Simulation summary

tetragonal Al2Ru3W (space group P4/mmm, No. 123), +2% biaxial strain in the (100) plane, other dimensions held | HISS | lowest optical phonon at the zone centre (negative if imaginary) 105.9 cm⁻¹
orthorhombic CLa2N6Si4 (space group Pnma, No. 62), n-type conduction | r2SCAN+SOC | Seebeck coefficient at 900 K (doping 1e+18 per cm³) -693 μV/K | Seebeck coefficient at 900 K (doping 1e+19 per cm³) -494 μV/K | Seebeck coefficient at 900 K (doping 1e+20 per cm³) -298 μV/K | Seebeck coefficient at 900 K (doping 1e+21 per cm³) -112 μV/K
monoclinic CoIrNi2 (space group P2/m, No. 10) | r2SCAN | colour CIELAB (L*) 85 | colour CIELAB (a*) 2 | colour CIELAB (b*) 0.00 | colour CIELAB (C*) 2
tetragonal F3Li2Rb (space group I4/mmm, No. 139), neutral F-site vacancy (V_{F}) (4-fold site), 30-atom cell | BLYP | net spin moment of the cell 1 μB | largest spin moment on one atom 0.130 μB
P63/mmc Dy(10-10) on Pnma GeSe(100), fit 3 | r2SCAN+rVV10 | shortest distance across 2.72 Å | interface dipole -0.355 eV
rhombohedral GaInO4Zn (space group R3m, No. 160), Na substitutional on In (Na_{In}) | r2SCAN with HSE06 band edges (remark: further charges may be stable) | zero phonon line (electron capture at charge -1) 1.90 eV | relaxation energy (electron capture at charge -1) 0.80 eV | mean phonon energy (electron capture at charge -1) 56 meV | lower bound on the Huang Rhys factor (electron capture at charge -1) 14.2 | classical barrier to nonradiative capture (electron capture at charge -1) 0.38 eV | emission peak if radiative (electron capture at charge -1) 1.10 eV
orthorhombic Au2InMg3 (space group Pmc21, No. 26) | r2SCAN | ratio of the second-greatest to the greatest of the three principal plasma energies 0.86 | share of sunlight that a flat surface absorbs 21 % | transmittance of daylight through a film 200 nm thick 0.00 % | plasmonic quality −ε1/ε2 at 555 nm 1.00 | reflectance at 555 nm 73 % | contrast of the reflectance between polarisations at 555 nm 12 points
tetragonal Pd3TiZn2 (space group P4/mmm, No. 123) | PBEsol | bulk modulus 168 GPa
Sr2HfS4 (space group Pbam), holes | HSE06+SOC | highest power factor over relaxation time (with a coefficient of at least 100 microvolt per K, 300 K) 3.9 ×10¹⁰ W/(m K² s)
KRb3Sr4Bi4 (space group I4mm), +3.6% biaxial strain in the (001) plane | AK13 | calculated band gap 2.57 eV
CsMgI3 (space group P63/mmc) | r2SCAN+rVV10 | nearest neighbours (Mg–I) 2.91 Å | nearest neighbours (Cs–I) 4.08 Å
monoclinic As2KTc3 (space group C2/m, No. 12) | r2SCAN | volume 20.0 Å³ per atom
rhombohedral Bi12Ir15PtS15Sb5 (space group R3, No. 146) | r2SCAN+rVV10 | calculated band gap 0.70 eV
monoclinic Al2AsBi3GaIn (space group Pm, No. 6), at 1 GPa | PBEsol (remark: without LO-TO splitting) | highest zone-center phonon frequency 313 cm⁻¹
trigonal Ge3O8Si (space group P3221, No. 154) | r2SCAN | electron density of states mass 0.47 m_e | effective density of conduction states at 300 K 8e+18 per cm³ | distance to the next conduction band 1.50 eV | hole mass 14 m_e | hole density of states mass 16 m_e | effective density of valence states at 300 K 1.5e+21 per cm³
orthorhombic Ag5Ba2In4 (space group Fmmm, No. 69) | r2SCAN | field gradient Vzz (Ba) 4.42 ×10²¹ V/m² | field gradient's asymmetry (Ba) 0.89 | quadrupole coupling size (Ba) 25.2 MHz | highest NQR line (Ba) 14.2 MHz | field gradient Vzz (In) -12.0 ×10²¹ V/m² | field gradient's asymmetry (In) 0.19